| formula | space group | case | theory | static refractive index in the independent-particle approximation | Δn(ω→0) in the IPA |
|---|---|---|---|---|---|
| RhSbTe | No. 198 | gap: own, wavelength: 589, thickness: 500 | r2SCAN with independent particles and r2SCAN's gap, at long wavelengths | 4.81 | 0.000 |
| K₅LiSb₂ | No. 194 | gap: HSE06, wavelength: 589, thickness: 50 | r2SCAN with independent particles and HSE06's gap, at long wavelengths | 2.47 | 0.158 |
| Se₆Zn | No. 5 | gap: HSE06, wavelength: 589, thickness: 500 | r2SCAN+rVV10 with independent particles and HSE06's gap, at long wavelengths | 3.30 | 0.830 |
| KMoO₆Ta | No. 35 | gap: G0W0, wavelength: 285, thickness: 500 | r2SCAN with independent particles and G0W0's gap, at long wavelengths | 2.22 | 0.055 |